Computed values

Fe2CoZnN (P4/mmm) by DFT (r2SCAN) => total magnetic moment per atom 1.19 μ_B/atom